Computed values

olivine-type Mn2GeTe4 | r²SCAN+rVV10 | total spin moment per formula unit: 0.01 μB
CoFeF6 (cobalt iron fluoride) (P-1) | r²SCAN+U | total spin moment per formula unit: 0.33 μB
Ti3MoZn2 (P4/mmm) | DFT (r2SCAN) | total spin moment per formula unit: 0.00 μB
Cs3La2PaS6 (cesium lanthanum protactinium sulfide) (C2/m) | r²SCAN+rVV10 | total spin moment per formula unit: 0.00 μB
Mo4RuB4 (molybdenum ruthenium boride) (C2/m) | DFT (r2SCAN) | total spin moment per formula unit: 0.00 μB
KC4N3 (R-3c) | DFT (r2SCAN) | total spin moment per formula unit: 0.00 μB
Cd2MnV2O8 (cadmium manganese vanadium oxide) (Cmce) | PBE+U (remark: another spin order may be lower) | total spin moment per formula unit: 5.00 μB
BiO(HCO2) (Cmme) | DFT (r2SCAN) | total spin moment per formula unit: 0.00 μB
BaMgF4 (barium magnesium fluoride) (Cmc21) | r²SCAN+rVV10 | total spin moment per formula unit: 0.00 μB
Cs2HfTe3 (cesium hafnium telluride) (Cmcm) | DFT (r2SCAN) | total spin moment per formula unit: 0.00 μB
VMn2SbO6 (P1) | r²SCAN+U | total spin moment per formula unit: 2.0 μB
Al2CuO4 spinel | DFT (r2SCAN) | total spin moment per formula unit: 1.00 μB
H2MnO2 (C2/m) | LAK | total spin moment per formula unit: 0.00 μB
ZrZn2GeN4 (Pmn21) | DFT (r2SCAN) | total spin moment per formula unit: 0.00 μB
Cs2PuBr6 (P-3m1) | PBEsol+U (remark: another spin order may be lower) | total spin moment per formula unit: 4.00 μB
Ta4Mn9Co3 intermetallic (P-6m2) | DFT (PBE) (remark: another spin order may be lower) | total spin moment per formula unit: 18.77 μB